Simulation summary

crystal  method  remark  result
NaCl (100) [Fm-3m]/KHoS₂ (10-14) [R-3m] junction  r²SCAN+rVV10  -  work of separation 0.252 J/m²; shortest distance across 2.99 Å; interface dipole -0.455 eV
CaF₂ (111) [Fm-3m]/BiPO₄ (0001) [P3₁21] junction  r²SCAN+rVV10  -  work of separation 0.93 J/m²; shortest distance across 2.25 Å; interface dipole -1.04 eV
F-43m GaAs(110) on Pnma Bi2S3(100)  r²SCAN+rVV10  -  work of separation 0.443 J/m²; shortest distance across 2.48 Å; interface dipole 0.575 eV
Fm-3m Ag(110) on Ibam Ti6Ge5(011)  r²SCAN+rVV10  -  work of separation 2.36 J/m²; shortest distance across 2.60 Å; contact potential 0.391 eV
Na (110) [Im-3m]/MgCu₂ (110) [Fd-3m] junction  r²SCAN+rVV10  -  work of separation 1.26 J/m²; shortest distance across 2.83 Å; contact potential -1.27 eV
TiTc (100) [Pm-3m]/ScVO₄ (110) [I4₁/amd] junction  r²SCAN+rVV10  this method failed a lab check: work of separation  work of separation 2.09 J/m²
Au (111) [Fm-3m]/BeSe (110) [F-43m] junction  r²SCAN+rVV10  this method failed a lab check: work of separation  work of separation 0.780 J/m²
Pnma Co2Si(001) on P63/mmc WSe2(0001)  r²SCAN+rVV10  this method failed a lab check: work of separation  work of separation 0.72 J/m²
VNi₃ (112) [I4/mmm]/BP (110) [F-43m] junction  r²SCAN+rVV10  this method failed a lab check: work of separation  work of separation 3.62 J/m²
In (101) [I4/mmm]/TiO₂ (110) [P4₂/mnm] junction  r²SCAN+rVV10  this method failed a lab check: work of separation  work of separation 0.654 J/m²
TiSi (001) [Pnma]/SrS (100) [Fm-3m] junction, coincidence cell 2  r²SCAN+rVV10  this method failed a lab check: work of separation  work of separation 0.688 J/m²
Rb₂Te (111) [Fm-3m]/AlInN₂ (100) [Pmc2₁] [wurtzite (11-20)] junction  r²SCAN+rVV10  -  work of separation 0.437 J/m²; shortest distance across 2.86 Å; interface dipole -2.40 eV
C2/c Ta2O5(100) on C2/m MgV2O6(001)  r²SCAN+rVV10  -  work of separation 0.89 J/m²; shortest distance across 1.84 Å; interface dipole 0.71 eV
Tl (0001) coating on TiAl-terminated Ti₃AlN (001) (antiperovskite structure)  r²SCAN+rVV10  -  work of separation 1.57 J/m²; work of adhesion (at most twice the metal's surface energy) 0.94 J/m²; contact angle 0 degrees; spacing 2.41 Å
Pd (001) coating on Pt-terminated PtCoO₂ (0001) (delafossite structure)  r²SCAN+rVV10  -  work of separation 4.73 J/m²; work of adhesion (at most twice the metal's surface energy) 4.20 J/m²; contact angle 0 degrees; spacing 2.24 Å
BaAgP (0001) [P6₃/mmc]/CaF₂ (111) [Fm-3m] junction  r²SCAN+rVV10  -  work of separation 0.239 J/m²; shortest distance across 2.82 Å; interface dipole 0.702 eV
ThSe₂ (100) [Pnma]/NaMgAs (001) [P4/nmm] junction  r²SCAN+rVV10  -  work of separation 0.414 J/m²; shortest distance across 2.93 Å; interface dipole 2.14 eV
SrZrO₃ (101) [Pnma]/Ge (100) [Fd-3m] junction, coincidence cell 3  r²SCAN+rVV10  -  work of separation 1.09 J/m²; shortest distance across 1.86 Å; interface dipole -1.01 eV
MoTe₂ (001) [P2₁/m]/Hf (10-10) [P6₃/mmc] junction  r²SCAN+rVV10  -  work of separation 1.79 J/m²; shortest distance across 2.77 Å; contact potential 0.618 eV
CuGaSe₂ (110) [I-42d]/BaTiO₃ (11-20) [R3m] junction  r²SCAN+rVV10  -  work of separation 1.05 J/m²; shortest distance across 1.89 Å; interface dipole 1.66 eV
LuPd (100) [Pm-3m]/HfMo₂ (100) [Fd-3m] junction  r²SCAN+rVV10  -  work of separation 3.65 J/m²; shortest distance across 2.55 Å; contact potential 0.84 eV
bilayer FeO(OH)  r²SCAN+rVV10  -  work of separation 0.934 J/m²; shear stiffness 87.3 GPa/nm; gap between the layers' outermost nuclei 0.437 Å
TaNi₂ (001) [I4/mmm]/Mo₃Ge (100) [Pm-3n] junction  r²SCAN+rVV10  -  work of separation 4.69 J/m²; shortest distance across 2.24 Å; contact potential 1.27 eV
TiSi₂ (010) [Cmcm]/Ta₅N₆ (10-10) [P6₃/mcm] junction  r²SCAN+rVV10  -  work of separation 4.35 J/m²; shortest distance across 2.07 Å; contact potential -0.354 eV
P63/mmc Hf(10-10) on C2/c LuNbO4(010)  r²SCAN+rVV10  this method failed a lab check: work of separation  work of separation 1.99 J/m²
P63/mmc C(0001) on P42/m La2Pd2O5(100)  r²SCAN+rVV10  this method failed a lab check: work of separation  work of separation 0.36 J/m²
Fm-3m Mg2Sn(111) on C2/c Nb2O5(100)  r²SCAN+rVV10  -  work of separation 0.97 J/m²; shortest distance across 2.01 Å; interface dipole -1.26 eV
ZrSi₂ (021) [Cmcm]/TiN (100) [Fm-3m] junction  r²SCAN+rVV10  -  work of separation 1.45 J/m²; shortest distance across 1.87 Å; contact potential 2.05 eV
ZnGa₂Se₄ (100) [I-4]/CuAlO₂ (10-10) [P6₃/mmc] junction  r²SCAN+rVV10  -  work of separation 0.69 J/m²; shortest distance across 2.00 Å; interface dipole 0.62 eV
SiC₂N₄ (100) [Pn-3m]/Ca₄Sb₂O (001) [I4/mmm] junction  r²SCAN+rVV10  -  work of separation 0.368 J/m²; shortest distance across 2.38 Å; interface dipole 0.643 eV
P-3m1 Ta2C(01-11) on I4mm BaSrTi2O6(100) [perovskite (110)]  r²SCAN+rVV10  this method failed a lab check: work of separation  work of separation 1.95 J/m²
Zn₂SnO₄ (101) [Imma] [spinel (111)]/Ca₂Pt₃O₈ (0001) [R-3m] junction  r²SCAN+rVV10  -  work of separation 1.73 J/m²; shortest distance across 1.92 Å; interface dipole -0.36 eV